{"formula": "orthorhombic BiF3", "xc": "r2SCAN+D4", "mass density [g/cm3]": 8.10, "formation energy with respect to competing phases [meV per atom]": -322, "lab value": "BiF3 (phase not stated): density = 8.3 g/cm³"}
{"formula": "orthorhombic CN2S2Cl", "sg": "No. 65", "xc": "r2SCAN+D4", "mass density [g/cm3]": 1.61}
{"formula": "orthorhombic NbOF3", "sg": "No. 44", "xc": "r2SCAN+D4", "mass density [g/cm3]": 4.21, "formation energy with respect to competing phases [meV per atom]": 71}
{"formula": "rhombohedral YZrCl7", "sg": "No. 146", "xc": "r2SCAN+D4", "mass density [g/cm3]": 2.67}